DFT results

* Rb2LiAlH6 (space group Fm-3m): SevenNet-l3i5 (machine-learned potential) heat of formation -0.22 eV/atom
* Au2SnSb (space group R3m): HSE06 (remark: doubtful: it includes the strain energy of another functional's geometry) heat of formation 0.01 eV/atom